HSE06 predicts that c-TiS$_{2}$ has a magnetic moment per formula unit of 0.00 μB.
r²SCAN predicts that CdZnSi2O6 (C2/c) has a net moment per formula unit of 0.00 μB.
r²SCAN+U gives Sc$_{3}$NpB$_{4}$O$_{12}$ (R3) a total magnetic moment of 4.0 μB per formula unit.
HSE06 gives Ni$_{3}$Fe$_{4}$Mn (C2) (remark: another spin order may be lower) a total spin moment per formula unit of 17.92 μB.
MS2 predicts that Mo$_{5}$Ge$_{3}$ (P6$_{3}$/mcm) has a magnetic moment per formula unit of 0.00 μB.
r²SCAN+rVV10 gives Nb4SiN2S (P-6m2) a magnetic moment per formula unit of 0.00 μB.
r²SCAN predicts that Mn$_{2}$W (P6$_{3}$/mmc) has a magnetic moment of 0.00 μB per formula unit.
LDA predicts that Co$_{2}$RhAl (Pmmm) has a total spin moment of 0.00 μB per formula unit.
r²SCANh predicts that BaMnO4 (Pnma) (remark: the magnetic order is undecided) has a magnetic moment of 1.00 μB/formula unit.
r²SCAN gives SnUN (P4/nmm) a net moment of 1.87 μB/formula unit.
r²SCAN+rVV10 gives Tb3AsSe3 (I4132) (remark: 4f moments left out) a magnetic moment per formula unit of 0.00 μB.
r²SCAN predicts that ScTiSe2 (P-3m1) has a net magnetic moment per f.u. of 0.00 Bohr magnetons.
r²SCAN predicts that CrMn$_{3}$TlO$_{8}$ (R$\bar{3}$m) has a magnetic moment of 0.00 μB/formula unit.
r²SCAN+rVV10 predicts that CsIBr2 (R-3m) has a M$_{tot}$ of 0.00 μB per formula unit.
GGA-PBEsol predicts that Ga$_{5}$FeRu$_{4}$ (P4/mmm) (remark: doubtful; another spin order may be lower) has a magnetic moment of 1.26 μB per formula unit.
r²SCAN predicts that EuSiP$_{2}$O$_{8}$ (P$\bar{3}$) (remark: the magnetic order is undecided) has a magnetic moment per formula unit of 7.00 μB.